Computed values

r²SCAN gives H4MgN12P6 (Cmce, orthorhombic) an elastic constant C11 of 251 GPa, an elastic constant C12 of 79.5 GPa, an elastic constant C13 of 33.0 GPa, an elastic constant C22 of 298 GPa, an elastic constant C23 of 26.8 GPa and an elastic constant C33 of 209 GPa.

r²SCAN+rVV10 predicts that glassy Al2O3–SiO2–ZrO2 (34.2 mol% Al2O3, 33.6 mol% SiO2, 32.2 mol% ZrO2) (remark: a learned potential made the glass) has a vibrational specific heat (harmonic, T = 500 K) of 0.808 J g⁻¹ K⁻¹ and a vibrational specific heat (harmonic, T = 600 K) of 0.850 J g⁻¹ K⁻¹.

r²SCAN gives SrAg6O4 (Pnna) (at 300 K) an intragranular κ_lat along the a axis (grain size 100 nm) of 0.56 W m⁻¹ K⁻¹, a b-axis lattice thermal conductivity of a single 100 nm grain of 0.63 W m⁻¹ K⁻¹ and a lattice thermal conductivity along the c axis within a single 100 nm grain of 0.66 W m⁻¹ K⁻¹.

PET-OMat-S (machine-learned potential) gives SrCa2As2 (P-3m1) a ΔHf of -1.17 eV per atom.